Calculated properties

When palladium is calculated with vdW-DF-cx, the unit-cell volume is 58.42 Å³ and the number of atoms in the cell is 4.
We ran PBEsol+D3(BJ) on Ga3NP2 (space group P3m1) and found that its conventional cell volume is 102.0 Å³, its number of formula units Z is 1 and its volume per atom is 17.00 Å³.
When Ba2SrZr2PbO9 (space group P-3m1) is calculated with PBEsol, the unit cell volume (Z = 1) is 221.2 Å³.
When Zn2TeS (space group P-4m2) is calculated with r2SCAN+rVV10, the conventional cell volume (4 atoms) is 94.00 Å³.
We ran r2SCAN+rVV10 on YZrRu2 (space group P4/mmm) and found that its cell volume V (4 atoms) is 72.84 Å³.
When LiTl3Zr3S8 (space group R-3m) is calculated with r²SCAN, the conventional cell volume (hexagonal axes, Z = 3) is 1098 Å³.
When Mg8Mn3O11 (space group R-3m) is calculated with r²SCAN, the conventional cell volume (hexagonal axes) is 640.9 Å³, the number of atoms in the cell is 66 and the volume per atom is 9.710 Å³.
We ran r2SCAN+rVV10 on CoGeNS2 (space group C2/m) and found that its unit cell volume is 681.6 Å³, its number of formula units Z is 8 and its volume per atom is 17.04 Å³.
When Pb2BO3Br (space group P321) is calculated with HSE06, the conventional cell volume is 148.3 Å³, the number of formula units Z is 1 and the volume per atom is 21.19 Å³.
We ran SevenNet-0 (machine-learned potential) on Pb3TeO4I2 (space group Amm2) and found that its unit cell volume (20 atoms) is 471.5 Å³.
We ran PET-OMat-S (machine-learned potential) on Ca2PdCuP2 (space group Amm2) and found that its conventional cell volume is 234.1 Å³ and its number of atoms in the cell is 12.
When Pb3SnS2Se2 (space group R-3m) is calculated with r²SCAN, the unit-cell volume (hexagonal axes) is 659.7 Å³ and the number of formula units Z is 3.
We ran PBEsol on Sn6Si5Ge (space group Cm) (remark: doubtful: it relaxed to a cell whose proportions differ from the given one's by over 8%) and found that its cell volume (24 atoms) is 647.8 Å³.
When rhombohedral Ba2BiTaO6 is calculated with r²SCAN, the unit cell volume (hexagonal axes) is 474.3 Å³, the number of atoms in the cell is 30 and the volume per atom is 15.81 Å³.
When ordered Hg0.5Zn0.5S (space group P3m1) is calculated with PET-OMat-S+D3(BJ) (machine-learned potential), the cell volume (12 atoms) is 270.3 Å³ and the volume per atom is 22.52 Å³.
We ran OFR2 on MnP-type iridium monosilicide (space group Pnma) and found that its unit cell volume is 112.8 Å³ and its number of atoms in the cell is 8.